Simulation summary

When ordered Cs₀.₅Rb₀.₅BiH in P1 is calculated with MS-PBEl (remark: doubtful: it includes the strain energy of another functional's geometry), the alloy formation enthalpy from the C2/m parent compounds CsBiH and RbBiH is 1.357 meV atom⁻¹.